Computed values

1. Al5CoMn4 (110) surface (#123), thickness t = 7.8 Å: DFT-PBEsol surface formation energy 2.25 J/m^2
2. In3TaTe4 (I-43m), (110) surface: DFT-r2SCAN (remark: may be polar) surface formation energy 0.31 J/m^2
3. NiBaO2 (100) surface (#63), thickness t = 8.4 Å: DFT-HSE06 (remark: doubtful: it includes the strain energy of another functional's geometry) surface formation energy 1.35 J/m^2
4. BeZn3O4 (102) surface (#121): DFT-r2SCAN surface formation energy 1.20 J/m^2
5. Ga2AuIr8Ta9Ge7 (110) surface (#44): DFT-r2SCAN surface formation energy 2.58 J/m^2
6. Sc4Ga4Ti8TaNb3Sb4O48 (Cm), (100) surface: DFT-r2SCAN surface formation energy 1.09 J/m^2
7. CsBiGeS4 (P21/c), (001) surface, ending in Cs over S: r2SCAN+rVV10 surface formation energy 0.24 J/m^2
8. ThNiAl (P-62m), (20-21) surface, no spin: DFT-r2SCAN surface formation energy 1.52 J/m^2
9. Cd11Na3 (013) surface (#71): r2SCAN+rVV10 (remark: perhaps lowered by a distortion) surface formation energy 0.59 J/m^2
10. KLi2F3 (I4/mmm), (100) surface, 5.6 Å film: r2SCAN+D3(BJ) surface formation energy 0.65 J/m^2
11. AlWGe (0001) surface (#153): DFT-r2SCAN surface formation energy 2.04 J/m^2
12. Tl3Dy5 (11-22) surface (#193): DFT-r2SCAN surface formation energy 1.02 J/m^2
13. ZrSiSe (001) surface (#129): r2SCAN+rVV10 surface formation energy 0.38 J/m^2
14. Sn4In4Ba3 (121) surface (#71), In-terminated, with Sn beneath: DFT-r2SCAN surface formation energy 0.41 J/m^2
15. Ga2NiZr6 (21-31) surface (#189): DFT-r2SCAN surface formation energy 1.87 J/m^2
16. Pt2AgGa2 (P4/mbm), (100) surface, 7.4 Å film: DFT-HSE06 (remark: doubtful: it includes the strain energy of another functional's geometry) surface formation energy 1.52 J/m^2
17. TaTl3Se2 (0001) surface (#160): r2SCAN+rVV10 surface formation energy 0.37 J/m^2
18. InAgGeSe4 (114) surface (#82): r2SCAN+rVV10 surface formation energy 0.62 J/m^2
19. BiTeI (F-43m), (100) surface: r2SCAN+rVV10 surface formation energy 0.25 J/m^2
20. YMoC2 (Pnma), (001) surface, ending in C over Mo: DFT-r2SCAN surface formation energy 1.77 J/m^2
21. CdBaSbF (102) surface (#129), CdF-terminated, with Sb beneath: r2SCAN+rVV10 surface formation energy 0.55 J/m^2
22. GaBe2PN4 (110) surface (#121): DFT-r2SCAN (remark: may be polar) surface formation energy 3.04 J/m^2
23. HgAg2GeTeSe3 (100) surface (#1): DFT-r2SCAN surface formation energy 0.22 J/m^2
24. Al2AgCo (100) surface (#119), thickness t = 5.5 Å: r2SCAN+rVV10 surface formation energy 1.91 J/m^2